{"compound": "CrPdPt3", "space_group": "C2/m, No. 12", "method": "r²SCAN", "d_NN(Cr–Pt) [Å]": 2.66, "minimum Pt–Pt interatomic distance [Å]": 2.66, "d_NN(Cr–Pd) [Å]": 2.71}
{"compound": "AcPuPO2", "space_group": "Cmcm, No. 63", "method": "r²SCAN", "d_NN(Pu–O) [Å]": 2.10, "d_NN(Ac–O) [Å]": 2.64, "d_NN(Pu–P) [Å]": 2.84}
{"compound": "Ti2VO6", "space_group": "Pnnm, No. 58", "method": "r²SCAN+U", "d_NN(V–O) [Å]": 1.81, "d_NN(Ti–O) [Å]": 1.88}
{"compound": "RaMoF5", "space_group": "P212121, No. 19", "method": "r²SCAN+U", "d_NN(Mo–F) [Å]": 2.03, "d_NN(Ra–F) [Å]": 2.77}